formula & functional & remark & result & observed \\
\hline
LaScO3/BaxPb1−xZrO3 (x = 0.5) interface, (001) orientation, at the in-plane lattice constant of Ba0.5Pb0.5ZrO3 & a dielectric-dependent hybrid+SOC & - & VBM of LaScO3 relative to Ba0.5Pb0.5ZrO3 -0.363 eV; calculated E_g(LaScO3) 5.953 eV; calculated E_g(Ba0.5Pb0.5ZrO3) 4.388 eV & - \\
KxNa1−xNbO3 (x = 0.5)/KTaO3 interface, (001) orientation, at the in-plane lattice constant of KTaO3 & a dielectric-dependent hybrid+SOC & - & VBM of K0.5Na0.5NbO3 relative to KTaO3 0.236 eV; calculated E_g(K0.5Na0.5NbO3) 2.963 eV; calculated E_g(KTaO3) 3.775 eV & - \\
SrTiO3/BaTiO3 interface, (001) orientation, at the in-plane lattice constant of SrTiO3 & a dielectric-dependent hybrid+SOC & - & VBM of SrTiO3 relative to BaTiO3 -0.069 eV; calculated E_g(SrTiO3) 3.447 eV; calculated E_g(BaTiO3) 3.203 eV & the interface of SrTiO3 with BaTiO3: valence band offset = 0 eV (in size) \\
SrxPb1−xSnO3 (x = 0.5)/PbHfxTi1−xO3 (x = 0.25) interface, (001) orientation, at the in-plane lattice constant of PbHf0.25Ti0.75O3 & a dielectric-dependent hybrid+SOC & - & VBM of Sr0.5Pb0.5SnO3 relative to PbHf0.25Ti0.75O3 -0.354 eV; calculated E_g(Sr0.5Pb0.5SnO3) 3.378 eV; calculated E_g(PbHf0.25Ti0.75O3) 2.509 eV & - \\
ZnxMg1−xS (x = 0.375)/Ge interface, (110) orientation, at the in-plane lattice constant of Ge & HSE06+SOC & - & VBM of Zn0.375Mg0.625S relative to Ge -2.725 eV; calculated E_g(Zn0.375Mg0.625S) 3.757 eV; calculated E_g(Ge) 0.716 eV & - \\
β-(AlxGa1−x)2O3 (x = 0.375)/β-Al1.5In0.25Ga0.25O3 interface, (001) orientation, at the in-plane lattice constant of β-Ga2O3 & a dielectric-dependent hybrid+SOC & this method failed a lab check: barrier for holes & VBM of β-Al0.75Ga1.25O3 relative to β-Al1.5In0.25Ga0.25O3 0.256 eV & - \\
AlxGa1−xN (x = 0.6875)/GaN interface, (0001) orientation, at the in-plane lattice constant of AlN & HSE06+SOC & this method failed a lab check: barrier for holes & VBM of Al0.6875Ga0.3125N relative to GaN -0.608 eV & - \\
β-Al0.5In0.25Ga1.25O3/β-Al0.5In0.5GaO3 on β-Al0.5In0.25Ga1.25O3(−201) & a dielectric-dependent hybrid+SOC & this method failed a lab check: barrier for holes & VBM of β-Al0.5In0.25Ga1.25O3 relative to β-Al0.5In0.5GaO3 -0.219 eV & - \\
CaSn0.75Ge0.25O3/Ca0.5Pb0.5Sn0.75Ge0.25O3 on SrTiO3(001) & a dielectric-dependent hybrid+SOC & - & VBM of CaSn0.75Ge0.25O3 relative to Ca0.5Pb0.5Sn0.75Ge0.25O3 -1.35 eV; calculated E_g(CaSn0.75Ge0.25O3) 4.74 eV; calculated E_g(Ca0.5Pb0.5Sn0.75Ge0.25O3) 3.09 eV & - \\
KTaO3/Sr0.5Ca0.5ZrO3 on Ca0.5Pb0.5ZrO3(001) & a dielectric-dependent hybrid+SOC & - & VBM of KTaO3 relative to Sr0.5Ca0.5ZrO3 0.503 eV; calculated E_g(KTaO3) 3.605 eV; calculated E_g(Sr0.5Ca0.5ZrO3) 5.993 eV & - \\
GaN/InxAl1−xN (x = 0.0625) interface, (0001) orientation, at the in-plane lattice constant of AlN & HSE06+SOC & this method failed a lab check: barrier for holes & VBM of GaN relative to In0.0625Al0.9375N 0.692 eV & - \\
AlSb/Hg0.1875Zn0.8125Se0.25Te0.75 interface, (110) orientation, at the in-plane lattice constant of AlSb & HSE06+SOC & - & VBM of AlSb relative to Hg0.1875Zn0.8125Se0.25Te0.75 0.312 eV; calculated E_g(AlSb) 1.54 eV; calculated E_g(Hg0.1875Zn0.8125Se0.25Te0.75) 1.15 eV & - \\